Y2Cu4SnGe3 (P-4m2) | r²SCAN | E_hull: 48 meV atom⁻¹ | cohesive energy per atom: 4.34 eV atom⁻¹ | density of states at the Fermi level: 0.33 per eV per atom | γ_bare: 7.9 mJ/(mol K²) | ρ_calc: 7.24 g/cm³ | formation enthalpy with spin-orbit coupling: -0.469 eV atom⁻¹
Sr₂Ir₃AgSn₄ (P4̄m2) | r²SCAN | E_hull: 45 meV atom⁻¹ | cohesive energy per atom: 4.55 eV atom⁻¹ | density of states at the Fermi level: 0.59 per eV per atom | γ_bare: 13.8 mJ/(mol K²) | ρ_calc: 9.64 g/cm³ | formation enthalpy with spin-orbit coupling: -0.449 eV atom⁻¹
Ti3ZnN2 (P63/mmc) | PBEsol+DMFT | Sommerfeld coefficient γ: 6.522 mJ/(mol K²)
Ti₃Au (P4/mmm), +2% (001) biaxial strain | PBEsol+DMFT | Sommerfeld coefficient γ: 12.804 mJ/(mol K²)